| formula | space group | system | method | remark | result |
|---|---|---|---|---|---|
| orthorhombic MgCu₂SiS₂Se₂ | No. 42 | - | SevenNet-0 (machine-learned potential) | - | lowest zone-centre optic mode frequency (negative when imaginary) 65.09 cm^-1 |
| tetragonal Zr₂AgZn | No. 123 | - | HSE06 hybrid DFT | - | lowest zone-centre optic mode frequency (negative when imaginary) 99.06 cm^-1 |
| white tin (elemental tin) | - | +1.6% biaxial strain in the (100) plane, other dimensions held | r2SCAN meta-GGA | - | lowest zone-centre optic mode frequency (negative when imaginary) 47.90 cm^-1 |
| monoclinic Ba₂N₂Cl | No. 15 | - | PET-OMat-S (machine-learned potential) | - | lowest zone-centre optic mode frequency (negative when imaginary) 63.98 cm^-1 |
| orthorhombic ScMo₅ | No. 65 | - | r2SCAN meta-GGA | - | lowest zone-centre optic mode frequency (negative when imaginary) 175.7 cm^-1 |
| tetragonal Ba₂ZrSnO₆ | No. 123 | - | GGA-PBEsol | - | lowest zone-centre optic mode frequency (negative when imaginary) 83.37 cm^-1; average ε∞ 4.769; orientationally averaged refractive index in the long-wavelength limit 2.184; birefringence n∥ − n⊥ relative to the optic axis 0.005 |
| orthorhombic In₄AlP₄As | No. 44 | +3% biaxial strain in the (010) plane, other dimensions held | GGA-PBEsol | - | lowest zone-centre optic mode frequency (negative when imaginary) 50.25 cm^-1 |
| trigonal Pb₅ZnSe₃Te₃ | No. 156 | - | MACE-MPA-0 (machine-learned potential) | - | lowest zone-centre optic mode frequency (negative when imaginary) -26.84 cm^-1 |
| BTaO4 | F-43m | - | LDA+U | - | lowest zone-centre optic mode frequency (negative when imaginary) 57.04 cm^-1 |
| NaLa2FeO6 | R-3 | - | MACE-MPA-0 (machine-learned potential) | - | lowest zone-centre optic mode frequency (negative when imaginary) 91.84 cm^-1 |
| orthorhombic Sn₂Si₂CGe₃ | No. 38 | -4.5% uniaxial strain along [001], other dimensions held | GGA-PBEsol | - | lowest zone-centre optic mode frequency (negative when imaginary) 37.50 cm^-1 |
| Li4CuNBrCl | Imm2 | +1% biaxial strain in the (010) plane | r2SCAN meta-GGA | - | lowest zone-centre optic mode frequency (negative when imaginary) 87.40 cm^-1; average ε∞ 3.998; orientationally averaged refractive index in the long-wavelength limit 2.000 |
| monoclinic Ca₂N₂H | No. 15 | on the lattice of Ba2N2H | GGA-PBEsol | - | lowest zone-centre optic mode frequency (negative when imaginary) -201.0 cm^-1 |
| CdSe | P3121 | - | Stillinger-Weber (force field) | doubtful | lowest zone-centre optic mode frequency (negative when imaginary) 29.31 cm^-1 |
| YRu2Ga3 | P6/mmm | - | PET-MAD-S 1.6 (machine-learned potential) | - | lowest zone-centre optic mode frequency (negative when imaginary) 101.5 cm^-1 |
| tetragonal Ba₂HgP₂ | No. 139 | - | PBEsol+D3 | - | lowest zone-centre optic mode frequency (negative when imaginary) 34.00 cm^-1 |
| monoclinic Ga₂Al₄PNAs₄ | No. 8 | +1.5% shear strain between [001] and [010] | HSE06 hybrid DFT | - | lowest zone-centre optic mode frequency (negative when imaginary) 82.07 cm^-1 |
| monoclinic Sc₂SnSiO₇ | No. 8 | - | GGA-PBEsol | - | lowest zone-centre optic mode frequency (negative when imaginary) 79.85 cm^-1; average ε∞ 3.780; orientationally averaged refractive index in the long-wavelength limit 1.944 |
| hexagonal TiPdGe | No. 189 | +2.4% biaxial strain in the (0001) plane | GGA-PBEsol | - | lowest zone-centre optic mode frequency (negative when imaginary) 77.91 cm^-1 |
| monoclinic Ti₂Si₂O₇ | No. 12 | - | GGA-PBEsol | - | lowest zone-centre optic mode frequency (negative when imaginary) 89.36 cm^-1 |
| monoclinic ZrSeTe | No. 12 | - | rVV10 | - | lowest zone-centre optic mode frequency (negative when imaginary) 62.26 cm^-1 |
| rhombohedral GaB₃N₃P | No. 160 | - | GGA-PBEsol | - | lowest zone-centre optic mode frequency (negative when imaginary) 132.6 cm^-1 |
| zircon-type lutetium vanadate | - | +2.4% uniaxial strain along [001] | GGA-PBEsol | - | lowest zone-centre optic mode frequency (negative when imaginary) 98.03 cm^-1; average ε∞ 4.502; orientationally averaged refractive index in the long-wavelength limit 2.122; birefringence n∥ − n⊥ relative to the optic axis 0.193 |
| rhombohedral CoAu₃ | No. 166 | - | r2SCAN meta-GGA | - | lowest zone-centre optic mode frequency (negative when imaginary) 30.17 cm^-1 |
| rhombohedral Ta₄Cr | No. 166 | - | r2SCAN meta-GGA | - | lowest zone-centre optic mode frequency (negative when imaginary) 124.4 cm^-1 |
| tetragonal calcium titanium trioxide | - | - | HSE06 hybrid DFT | - | lowest zone-centre optic mode frequency (negative when imaginary) -105.9 cm^-1 |
| ZrTi2InC | P4/mmm | - | HSE06 hybrid DFT | - | lowest zone-centre optic mode frequency (negative when imaginary) 125.5 cm^-1 |
| cubic Sr₂RuAlO₆ | No. 225 | - | MACE-MPA-0 (machine-learned potential) | not the ground state | lowest zone-centre optic mode frequency (negative when imaginary) -32.68 cm^-1 |
| rhombohedral La₂SbTe | No. 166 | - | GGA-PBEsol | - | lowest zone-centre optic mode frequency (negative when imaginary) 99.21 cm^-1; phonon-limited in-plane resistivity ρab at 300 K 20.90 uOhm cm; phonon-limited resistivity along the c axis at 300 K 19.98 uOhm cm; electron-phonon coupling constant λ 0.226; average distance an electron travels between collisions at 300 K 10.24 nm |
| L12-ordered NiPt₃ | - | - | DFT-LDA | - | lowest zone-centre optic mode frequency (negative when imaginary) 125.5 cm^-1 |
| cubic Fe₂Rh | No. 227 | - | GGA-PBEsol | - | lowest zone-centre optic mode frequency (negative when imaginary) 122.9 cm^-1 |
| hexagonal TaRuCo | No. 194 | - | r2SCAN meta-GGA | - | lowest zone-centre optic mode frequency (negative when imaginary) 93.11 cm^-1 |